Calculations on TaSeAt (F-43m) with r2SCAN+rVV10 yield a mean Bader charge (Ta) of 1.30 e, a mean Bader charge (Se) of -0.87 e and a mean Bader charge (At) of -0.43 e.
Calculations on hexagonal Ir3LaSn2 (P6/mmm, No. 191) with r2SCAN meta-GGA yield a mean Bader charge (La) of 1.69 e, a mean Bader charge (Ir) of -0.99 e and a mean Bader charge (Sn) of 0.64 e.
Calculations on trigonal Br8Cs3Mn2Tl (P-3m1, No. 164) with r2SCAN+U+rVV10 yield a mean Bader charge (Cs) of 0.88 e, a mean Bader charge (Tl) of 0.66 e, a mean Bader charge (Mn) of 1.30 e and a mean Bader charge (Br) of -0.73 e.
Calculations on monoclinic MgPdPt3 (P21/m, No. 11) with r2SCAN meta-GGA yield a mean Bader charge (Mg) of 1.64 e, a mean Bader charge (Pd) of -0.25 e and a mean Bader charge (Pt) of -0.46 e.
Calculations on C15 Al2La with r2SCAN meta-GGA yield a mean Bader charge (La) of 1.10 e and a mean Bader charge (Al) of -0.55 e.
Calculations on monoclinic CrMg2Nb2O8 (C2/c, No. 15) with r2SCAN+U yield a mean Bader charge (Mg) of 1.75 e, a mean Bader charge (Cr) of 1.64 e, a mean Bader charge (Nb) of 2.81 e and a mean Bader charge (O) of -1.35 e.
Calculations on tetragonal CaF (P4/nmm, No. 129) with r2SCAN+rVV10 yield a mean Bader charge (F) of -0.89 e.
With r2SCAN+rVV10, we obtain for rhombohedral AsCuSbTe (R-3m, No. 166) a mean Bader charge (Cu) of 0.17 e, a mean Bader charge (Sb) of 0.42 e, a mean Bader charge (As) of -0.35 e and a mean Bader charge (Te) of -0.24 e.
With r2SCAN+rVV10, we obtain for monoclinic F6Hg3SnTe2 (C2/m, No. 12) a mean Bader charge (Hg) of 0.45 e, a mean Bader charge (Sn) of 2.81 e, a mean Bader charge (Te) of 0.22 e and a mean Bader charge (F) of -0.77 e.
With r2SCAN+rVV10, we obtain for tetragonal Br5Cs2Cu (I4mm, No. 107) a mean Bader charge (Cs) of 0.85 e, a mean Bader charge (Cu) of 0.79 e and a mean Bader charge (Br) of -0.50 e.
Calculations on triclinic C24H26Cl2CoN4O16 (P-1, No. 2) with r2SCAN+rVV10 yield a mean Bader charge (N) of -0.73 e, a mean Bader charge (H) of 0.23 e, a mean Bader charge (Co) of 1.46 e, a mean Bader charge (C) of 0.20 e, a mean Bader charge (O) of -1.00 e and a mean Bader charge (Cl) of 3.31 e.
Calculations on monoclinic MgPdPt4 (P21/m, No. 11) with r2SCAN meta-GGA yield a mean Bader charge (Mg) of 1.65 e, a mean Bader charge (Pd) of -0.21 e and a mean Bader charge (Pt) of -0.36 e.
With r2SCAN meta-GGA, we obtain for tetragonal Hf2InTi (P4/mmm, No. 123) a mean Bader charge (Hf) of 0.39 e, a mean Bader charge (Ti) of 0.61 e and a mean Bader charge (In) of -1.39 e.
Calculations on triclinic C20H20N2O6 (P-1, No. 2) with r2SCAN+rVV10 yield a mean Bader charge (C) of 0.37 e, a mean Bader charge (H) of 0.13 e, a mean Bader charge (O) of -1.22 e and a mean Bader charge (N) of -1.34 e.
With r2SCAN meta-GGA, we obtain for orthorhombic Ac3N4Np (Pmn21, No. 31) a mean Bader charge (Ac) of 1.91 e, a mean Bader charge (Np) of 1.72 e and a mean Bader charge (N) of -1.87 e.
With r2SCAN+U, we obtain for CuMgCoF6 (C2/c) a mean Bader charge (Cu) of 1.45 e, a mean Bader charge (Mg) of 1.79 e, a mean Bader charge (Co) of 1.54 e and a mean Bader charge (F) of -0.80 e.
With r2SCAN+rVV10, we obtain for tetragonal AlCuHg2Se4 (I-4, No. 82) a mean Bader charge (Cu) of 0.43 e, a mean Bader charge (Hg) of 0.43 e, a mean Bader charge (Al) of 2.20 e and a mean Bader charge (Se) of -0.87 e.
Calculations on monoclinic O6PmPr2Rb3 (C2/m, No. 12) with r2SCAN meta-GGA yield a mean Bader charge (Rb) of 0.80 e, a mean Bader charge (Pr) of 2.12 e, a mean Bader charge (Pm) of 2.11 e and a mean Bader charge (O) of -1.46 e.
With r2SCAN meta-GGA, we obtain for tetragonal AgLa3Zn2 (P4/mmm, No. 123) a mean Bader charge (La) of 1.16 e, a mean Bader charge (Ag) of -1.22 e and a mean Bader charge (Zn) of -1.13 e.
With r2SCAN meta-GGA, we obtain for Ta3Ni5Sb5 (C2) a mean Bader charge (Ta) of 1.31 e, a mean Bader charge (Ni) of -0.65 e and a mean Bader charge (Sb) of -0.14 e.
Calculations on Y2Pd3AuSn4 (P-4m2) with r2SCAN meta-GGA yield a mean Bader charge (Y) of 1.76 e, a mean Bader charge (Pd) of -1.02 e, a mean Bader charge (Au) of -0.99 e and a mean Bader charge (Sn) of 0.13 e.
Calculations on tetragonal Bi4CsF13 (I-4, No. 82) with r2SCAN meta-GGA yield a mean Bader charge (Cs) of 0.94 e, a mean Bader charge (Bi) of 2.27 e and a mean Bader charge (F) of -0.77 e.
Calculations on tetragonal V2Zn3 (I4/mmm, No. 139) with r2SCAN meta-GGA yield a mean Bader charge (V) of 0.60 e and a mean Bader charge (Zn) of -0.40 e.
Calculations on tetragonal In2MnPd3 (P4/mmm, No. 123) with r2SCAN meta-GGA yield a mean Bader charge (Mn) of 0.86 e, a mean Bader charge (Pd) of -0.69 e and a mean Bader charge (In) of 0.61 e.